## V2WSe6 (space group C2/m)
r²SCAN+rVV10 results
elastic constant (C46): 19.0 GPa